DFT results

We ran r²SCAN+rVV10 on Ag2IF·H2O (P21) and found that its unit-cell volume (Z = 2) is 219.1 Å³.